A neutral Si vacancy in Ba2Ir2SnSi (space group P4mm) (24-atom cell) was studied in DFT-PBEsol, where its density of states within about 0.4 eV of the Fermi level equals 0.670 states/eV per atom.